* Pu2Sn [P63/mmc]: r2SCAN unit-cell volume 166.4 Å³, number of atoms in the cell 6
* rhombohedral bismuth selenide [R3̄m, rhombohedral]: MACE-MPA-0 (a learned potential that was trained on PBE), at its own relaxed structure and not DFT's unit-cell volume (hexagonal axes, Z = 3) 467.2 Å³
* tetragonal CaNbOF₅ [I4mm, tetragonal]: r2SCAN unit-cell volume 297.0 Å³, number of atoms in the cell 16
* monoclinic CrBiS₂ [C2/m, monoclinic]: HSE12s unit-cell volume (Z = 2) 174.4 Å³